DFT results

According to GFN1-xTB (tight binding), InGa2N3 (P6_3mc) has a unit cell volume (Z = 2) of 171.3 Å³ and a volume per atom of 14.28 Å³.
According to r²SCAN, Fe2Ir (Cmcm) has a unit cell volume (Z = 4) of 156.5 Å³.
According to r²SCAN+rVV10, ErPt3 (Pm-3m) has a unit cell volume of 66.32 Å³, a number of atoms in the cell of 4 and a volume per atom of 16.58 Å³.
At the r²SCAN level, VFePt3 (C2/c) shows a unit cell volume of 287.2 Å³ and a number of atoms in the cell of 20.
At the r²SCAN level, Cs2LiCrBr6 (P-3m1) shows a unit cell volume of 318.5 Å³ and a number of formula units Z of 1.
At the SevenNet-0 (machine-learned potential) level, CdHgSeTe (P3m1) shows a unit cell volume of 134.6 Å³, a number of formula units Z of 1 and a volume per atom of 33.66 Å³.
According to DFT-LDA, UWB4 (Cmmm) (remark: doubtful) has a unit cell volume (Z = 4) of 241.6 Å³.
At the HSE level, RbNaZn2Sb2 (P-3m1) shows a unit cell volume (6 atoms) of 179.6 Å³ and a volume per atom of 29.94 Å³.
According to r²SCAN, Sr2Ni5Zn5 (Pmmm) has a unit cell volume of 189.0 Å³, a number of atoms in the cell of 12 and a volume per atom of 15.75 Å³.
At the rVV10 level, PbTiS2Se2 (P3m1) shows a unit cell volume (Z = 2) of 287.4 Å³.
At the RPBE level, Cd4S3O (Pm-3m) shows a unit cell volume (8 atoms) of 159.4 Å³.
According to GGA-PBEsol, C16 Zr2Fe has a unit cell volume of 215.6 Å³ and a number of atoms in the cell of 12.
According to r²SCAN, RbLi2Sb (Fm-3m) has a unit cell volume of 407.2 Å³, a number of formula units Z of 4 and a volume per atom of 25.45 Å³.
According to r²SCAN, Ca2Ag7 (Cmcm) has a unit cell volume (36 atoms) of 736.6 Å³.
At the rev-vdW-DF2 level, BaPb5 (P6/mmm) shows a unit cell volume of 208.2 Å³ and a number of atoms in the cell of 6.
At the r²SCAN level, C14 Laves phase BaMg2 shows a unit cell volume of 405.6 Å³, a number of atoms in the cell of 12 and a volume per atom of 33.80 Å³.
At the GGA-PBE level, HfSi (Cmmm) shows a unit cell volume of 71.28 Å³ and a number of formula units Z of 2.
According to r²SCAN, Mg4SSe2Te (C2/m) has a unit cell volume (16 atoms) of 340.0 Å³.
At the GGA-PBEsol level, Ag2PbSiO4 (P-6m2) shows a unit cell volume (Z = 1) of 121.3 Å³ and a volume per atom of 15.16 Å³.
At the GGA-PBEsol level, Sr2Au4ZnAgAl4 (C2/m) shows a unit cell volume (Z = 2) of 492.1 Å³.
At the GGA-PBE level, Mo3Re (Pm-3n) shows a unit cell volume of 125.8 Å³ and a number of atoms in the cell of 8.
At the MACE-MPA-0 (machine-learned potential) level, NaCoF4 (Cmmm) shows a unit cell volume of 169.8 Å³ and a number of formula units Z of 2.
According to r²SCAN, LuAuO2 (R-3m) has a unit cell volume (hexagonal axes, 12 atoms) of 187.4 Å³.
According to GGA-PBE, Y2Al3BN6 (Cm) has a unit cell volume (24 atoms) of 298.6 Å³.